DFT results

Q: What does r²SCAN+D4 give for a neutral sulfur vacancy (VS) in LaBiOS₂ (P4/nmm)?
A: The net magnetic moment of the vacancy supercell relative to the pristine supercell is 0.00 Bohr magnetons.

Task: estimate the r²SCAN+rVV10 result for a neutral germanium vacancy (VGe) in LiGe₃SbTe₅ (R3m).
Answer: net magnetic moment of the vacancy supercell relative to the pristine supercell 0.00 Bohr magnetons